Simulation summary

With PET-MAD-S 1.6 (machine-learned potential), we obtain for Ge3Si5 (Cm) a volume of the conventional unit cell of 356.7 Å³ and a number of atoms in the cell of 16. Calculations on Ta2O5 (Cmmm) with DFT (PBE) yield a volume of the conventional unit cell of 198.0 Å³, a number of atoms in the cell of 14 and a volume per atom of 14.15 Å³. With HSE06 hybrid DFT, we obtain for Y2Pt3PdGa2 (P3m1) a volume of the conventional unit cell (8 atoms) of 149.5 Å³. Calculations on cubic InAg2Ti (Fm-3m) with DFT-LDA yield a volume of the conventional unit cell (Z = 4) of 270.3 Å³.